Calculated properties

| formula | space group | system | method | remark | result |
|---|---|---|---|---|---|
| uranyl selenite | P2₁/m | holes | r2SCAN with spin–orbit coupling | - | Seebeck coefficient at 600 K and a carrier concentration of 1e+18 cm⁻³ 736 μV K⁻¹; Seebeck coefficient at 600 K and a carrier concentration of 1e+19 cm⁻³ 537 μV K⁻¹; Seebeck coefficient at 600 K and a carrier concentration of 1e+20 cm⁻³ 340 μV K⁻¹; Seebeck coefficient at 600 K and a carrier concentration of 1e+21 cm⁻³ 152 μV K⁻¹ |
| La₂MgO₄ | I4/mmm | conduction-band electrons | HSE06 with spin–orbit coupling | - | Seebeck coefficient at 600 K and a carrier concentration of 1e+18 cm⁻³ -495 μV K⁻¹; Seebeck coefficient at 600 K and a carrier concentration of 1e+19 cm⁻³ -299 μV K⁻¹; Seebeck coefficient at 600 K and a carrier concentration of 1e+20 cm⁻³ -125 μV K⁻¹ |
| ordered In₀.₂₅Al₀.₇₅As | P4̄3m | holes | HSE06 with spin–orbit coupling | - | Seebeck coefficient at 600 K and a carrier concentration of 1e+18 cm⁻³ 610 μV K⁻¹; Seebeck coefficient at 600 K and a carrier concentration of 1e+19 cm⁻³ 413 μV K⁻¹; Seebeck coefficient at 600 K and a carrier concentration of 1e+20 cm⁻³ 227 μV K⁻¹; Seebeck coefficient at 600 K and a carrier concentration of 1e+21 cm⁻³ 93 μV K⁻¹ |
| CuHg₂GaS₄ | I4̄ | holes | r2SCAN with spin–orbit coupling | The undoped crystal's own electrons and holes change the coefficient by 10 μV/K or more up to 10¹⁸ per cm³ at 300 K, up to 10²⁰ at 600 K and up to 10²⁰ at 900 K, and the second set's often at heavier doping and lower temperature too. Those values, of which some even have their sign reversed, hang on the gap, and on giving electrons and holes the same relaxation time. r2SCAN usually makes a gap too narrow. HSE06 gives these bands a gap of 0.97 eV | Seebeck coefficient at 600 K and a carrier concentration of 1e+18 cm⁻³ -104 μV K⁻¹; Seebeck coefficient at 600 K and a carrier concentration of 1e+19 cm⁻³ 117 μV K⁻¹; Seebeck coefficient at 600 K and a carrier concentration of 1e+20 cm⁻³ 304 μV K⁻¹; Seebeck coefficient at 600 K and a carrier concentration of 1e+21 cm⁻³ 139 μV K⁻¹ |
| Pt₃In₇ | Im3̄m | holes | r2SCAN with spin–orbit coupling | The undoped crystal's own electrons and holes change the coefficient by 10 μV/K or more up to 10²¹ per cm³ at 300 K, up to 10²¹ at 600 K and up to 10²¹ at 900 K, and the second set's often at heavier doping and lower temperature too. Those values, of which some even have their sign reversed, hang on the overlap, and on giving electrons and holes the same relaxation time. HSE06 gives these bands no gap | Seebeck coefficient at 600 K and a carrier concentration of 1e+18 cm⁻³ -2 μV K⁻¹; Seebeck coefficient at 600 K and a carrier concentration of 1e+19 cm⁻³ -2 μV K⁻¹; Seebeck coefficient at 600 K and a carrier concentration of 1e+20 cm⁻³ -2 μV K⁻¹; Seebeck coefficient at 600 K and a carrier concentration of 1e+21 cm⁻³ -6 μV K⁻¹ |
| AgAsO3 | R-3 | holes | HSE06 with spin–orbit coupling | - | Seebeck coefficient at 600 K and a carrier concentration of 1e+18 cm⁻³ 799 μV K⁻¹; Seebeck coefficient at 600 K and a carrier concentration of 1e+19 cm⁻³ 600 μV K⁻¹; Seebeck coefficient at 600 K and a carrier concentration of 1e+20 cm⁻³ 402 μV K⁻¹; Seebeck coefficient at 600 K and a carrier concentration of 1e+21 cm⁻³ 206 μV K⁻¹ |
| Pb(SeO₃)₂ | P2₁/c | conduction-band electrons | r2SCAN with spin–orbit coupling | - | Seebeck coefficient at 600 K and a carrier concentration of 1e+18 cm⁻³ -623 μV K⁻¹; Seebeck coefficient at 600 K and a carrier concentration of 1e+19 cm⁻³ -426 μV K⁻¹; Seebeck coefficient at 600 K and a carrier concentration of 1e+20 cm⁻³ -234 μV K⁻¹; Seebeck coefficient at 600 K and a carrier concentration of 1e+21 cm⁻³ -79 μV K⁻¹ |
| InAsSe3 | Cmc21 | holes | HSE06 with spin–orbit coupling | - | Seebeck coefficient at 600 K and a carrier concentration of 1e+18 cm⁻³ 631 μV K⁻¹; Seebeck coefficient at 600 K and a carrier concentration of 1e+19 cm⁻³ 436 μV K⁻¹; Seebeck coefficient at 600 K and a carrier concentration of 1e+20 cm⁻³ 256 μV K⁻¹; Seebeck coefficient at 600 K and a carrier concentration of 1e+21 cm⁻³ 99 μV K⁻¹ |